Within r2SCAN with HSE06 band edges, a crystalline HfTaC₂ gate electrode on a-HfO₂, with 4.5 O/nm² at the interface (remark: a learned potential made the glass; doubtful) is found to have a hole barrier of 4.30 eV.
a largely disordered IrSr gate electrode on a-HfO₂ was studied in r2SCAN with HSE06 band edges (remark: a learned potential made the glass; doubtful), where its hole barrier equals 4.461 eV.
Within r2SCAN with HSE06 band edges, a crystalline Mo₃ZrC₄ gate electrode on a-Al₂O₃, with 7 O/nm² at the interface (remark: a learned potential made the glass; doubtful) is found to have a hole barrier of 3.787 eV.
a largely disordered Pt₃Lu gate electrode on a-Al₂O₃, with 2 O/nm² at the interface was studied in r2SCAN with HSE06 band edges (remark: a learned potential made the glass; doubtful), where its hole barrier equals 3.637 eV.